At the r²SCAN+rVV10 level, cubic PbPtSe in P2_13, #198 shows a net magnetization of 0.00 μ_B/atom. According to HSE, monoclinic BaAg2SiTeS3 in Cm, #8 has a calculated E_gap of 1.80 eV. At the r²SCAN level, orthorhombic Ba8In2Al in Immm, #71 shows a heat of formation of -0.24 eV atom⁻¹. At the r²SCAN level, Ti2Pd9Ge in P4/mmm shows a shortest Ti–Pd distance of 2.73 Å, a nearest-neighbour Pd–Pd distance of 2.74 Å and a shortest Pd–Ge distance of 2.75 Å. According to r²SCAN, monoclinic SrYAgS3 in C2/m, #12 has an elastic tensor component C44 of 34.9 GPa, an elastic tensor component C55 of 28.3 GPa, an elastic tensor component C66 of 25.6 GPa, an elastic tensor component C15 of 0.8 GPa, an elastic tensor component C25 of -1.1 GPa and an elastic tensor component C35 of -1.2 GPa. At the r²SCAN level, monoclinic Ba2Cd3O5 (10-3) in C2/m, #12 shows a surface energy per unit area of 0.73 J m-2. According to r²SCAN, Sr2Ru7O18 in P-1 has a mean phonon frequency ⟨ω⟩ for Sr atoms of 96 cm^-1, a mean phonon frequency ⟨ω⟩ for Ru atoms of 250 cm^-1 and a mean phonon frequency ⟨ω⟩ for O atoms of 446 cm^-1. At the r²SCAN+U level, orthorhombic SrCaFe2O5 in Pna2_1, #33 shows a m_e* along a of 7.1 mₑ and a m_e*[001] of 13 mₑ.